Y2Pd4Sn (10-11) (R-3m, No. 166), 3.9-Å-thick slab | TM (remark: doubtful: it includes the strain energy of another functional's geometry) | specific surface energy 1.77 J/m²
Ti2MoPb (110) (Fm-3m, No. 225) | DFT (r2SCAN) | specific surface energy 1.41 J/m²
TiTaC2 (P4/mmm), (001) surface | DFT (r2SCAN) | specific surface energy 1.74 J/m²
Sc2SBr2 (01-11) (P3m1, No. 156) | r2SCAN+rVV10 | specific surface energy 0.05 J/m²